Computed values

MoNi2Pd [Pmmm]
functional: DFT (r2SCAN)
electric field gradient Vzz at Mo: 4.25 ×10²¹ V/m²
electric field gradient asymmetry η at the molybdenum nucleus: 0.12
unsigned quadrupole coupling constant (QCC) of Mo: 2.26 MHz
maximum molybdenum nuclear quadrupole resonance (NQR) frequency: 0.676 MHz
electric field gradient Vzz at Ni: -3.73 ×10²¹ V/m²
electric field gradient asymmetry η at the nickel nucleus: 0.00

La4CTe [C2/c]
functional: DFT (r2SCAN)
magnetic moment: 0.16 Bohr magnetons per atom

SrCu3S3 [P63/m]
functional: DFT (r2SCAN)
11 component of the elastic stiffness tensor in Voigt notation: 39.7 GPa
12 component of the elastic stiffness tensor in Voigt notation: 34.8 GPa
13 component of the elastic stiffness tensor in Voigt notation: 43.1 GPa
33 component of the elastic stiffness tensor in Voigt notation: 148 GPa
44 component of the elastic stiffness tensor in Voigt notation: 25.9 GPa

BiInS3 [P21/m], S on Bi's site, in the growth that favours it most
functional: r2SCAN+rVV10 with HSE06 band edges
defect formation energy at the valence band maximum (q = +1): 0.16 eV
defect formation energy at the valence band maximum (q = 0): 0.88 eV
defect formation energy at the valence band maximum (q = -1): 1.83 eV

C14H13F2N3O2S [P-1]
functional: r2SCAN+rVV10
me* (11° from [11−1]): 1.4 m0
effective mass of electrons at an angle of 23° to the crystallographic b axis: 5.8 m0
me* (17° from [101]): 18 m0

jarosite-type NaV3(SO4)2(OH)6
functional: r2SCAN+U
electric field gradient Vzz at S: -1.51 ×10²¹ V/m²
electric field gradient asymmetry η at the sulfur nucleus: 0.00
unsigned quadrupole coupling constant (QCC) of S: 2.53 MHz
maximum sulfur nuclear quadrupole resonance (NQR) frequency: 1.26 MHz

CrF3·2H2O [P21/c]
functional: r2SCAN+U+rVV10
hole eff. mass (a direction): 15 m0

CaMg2CdO4 [Cmmm]
functional: DFT (r2SCAN)
remark: doubtful: two programs disagree under PBEsol
lowest Γ-point phonon frequency excluding acoustic modes (imaginary reported as negative): 84.12 cm-1

ScZn8In7P8S8 [P1]
functional: hybrid DFT (HSE06)
magnetic moment: 0.00 Bohr magnetons per atom

C10H12N4O5 [P-1]
functional: r2SCAN + spin-orbit coupling
valence-band spin-splitting energy: 0.00 meV
VB spin-splitting coefficient α: 0.00 eV Å
spin-splitting energy ΔE (CB): 0.00 meV
conduction band spin splitting parameter αc: 0.00 eV Å

Sr2CaIn2As4 [C2/m], conduction-band electrons
functional: HSE06 + spin-orbit coupling
S at carrier concentration 1e+18 cm⁻³ and T = 300 K: -401 μV K⁻¹
S at carrier concentration 1e+19 cm⁻³ and T = 300 K: -209 μV K⁻¹
S at carrier concentration 1e+20 cm⁻³ and T = 300 K: -82 μV K⁻¹
S at carrier concentration 1e+21 cm⁻³ and T = 300 K: -22 μV K⁻¹

SnI2O6F2, point defect Cl_O (site 1 of 3) in a sheet, site fraction 1/18
functional: hybrid DFT (HSE06)
remark: doubtful: a label or description may not fit the structure that was computed
average of the 2 shortest interatomic distances from the doping site: 2.669 Å

Zr3S2Se4 [R3], -1% axial strain in the [0001] direction
functional: r2SCAN+D3(BJ)
lowest Γ-point phonon frequency excluding acoustic modes (imaginary reported as negative): 66.19 cm-1

TiCu2Au3 [P4/mmm]
functional: DFT (r2SCAN)
partial DOS of Ti 3d states at EF per eV and Ti atom: 1.28
partial DOS of Cu 3d states at EF per eV and Cu atom: 0.097
partial DOS of Au 5d states at EF per eV and Au atom: 0.10

Pd9Ge2Bi [P4/mmm]
functional: DFT (r2SCAN)
average volume per atom: 15.6 Å^3/atom

Gd16Si7O36(AsO4) [P1]
functional: hybrid DFT (HSE06)
calculated energy band gap: 2.28 eV

Ca4MgTe3S2 [Imm2]
functional: hybrid DFT (HSE06)
remark: doubtful: the cell and its end members may not have kept one structure
ΔH_mix relative to Ca4MgS5 (Immm) and Ca4MgTe5 (Immm): 58.65 meV per atom

Sr3Mg2Cu2As4 [P-3m1]
functional: DFT (r2SCAN)
rms vibrational amplitude of strontium along a single axis at T = 0 K: 0.043 Å
rms vibrational amplitude of magnesium along a single axis at T = 0 K: 0.056 Å
rms vibrational amplitude of copper along a single axis at T = 0 K: 0.048 Å
rms vibrational amplitude of arsenic along a single axis at T = 0 K: 0.042 Å

AgTiTe3 [P21/m]
functional: r2SCAN+rVV10
electric field gradient Vzz at Ag: 3.73 ×10²¹ V/m²
electric field gradient asymmetry η at the silver nucleus: 0.83
electric field gradient Vzz at Ti: -1.28 ×10²¹ V/m²
electric field gradient asymmetry η at the titanium nucleus: 0.38
unsigned quadrupole coupling constant (QCC) of Ti: 7.67 MHz
maximum titanium nuclear quadrupole resonance (NQR) frequency: 1.62 MHz

SrIn2PbCl6 [R3]
functional: DD-r2SCANH
calculated direct band gap: 5.281 eV

TaRhPtZn [I-4m2]
functional: DFT (r2SCAN)
a: 3.988 Å
length of lattice vector c: 7.487 Å
density ρ: 15.18 g/cc
average nearest-neighbor distance ⟨dNN⟩: 2.735 Å

GaMoO2 [P2/c]
functional: time-dependent r2SCAN
TDDFT principal electron energy-loss peak position: 26.0 eV

Y3Ir2AgIn3 [P-62m], under 4 GPa
functional: DFT (PBEsol)
average volume per atom: 20.3 Å^3/atom

Cu6AlSn [P-6m2]
functional: DFT (r2SCAN)
spectral width of the hyperbolic regime: 0.00 eV
average interband contribution to Im(ε) in the 800–2500 nm range: 14